[r2SCAN] Na4SiO4 (sodium orthosilicate) (P-1): rms displacement along one axis at 0 K (Na) = 0.064 Å, rms displacement along one axis at 0 K (Si) = 0.043 Å, rms displacement along one axis at 0 K (O) = 0.060 Å
[r2SCAN] NaYRuH6 (F-43m): rms displacement along one axis at 0 K (Na) = 0.063 Å, rms displacement along one axis at 0 K (Y) = 0.038 Å, rms displacement along one axis at 0 K (Ru) = 0.034 Å, rms displacement along one axis at 0 K (H) = 0.138 Å
[r2SCAN] V3CP (Cmcm): rms displacement along one axis at 0 K (V) = 0.039 Å, rms displacement along one axis at 0 K (C) = 0.051 Å, rms displacement along one axis at 0 K (P) = 0.043 Å
[r2SCAN] LiBeBO3 (P-1): rms displacement along one axis at 0 K (Li) = 0.080 Å, rms displacement along one axis at 0 K (Be) = 0.060 Å, rms displacement along one axis at 0 K (B) = 0.051 Å, rms displacement along one axis at 0 K (O) = 0.055 Å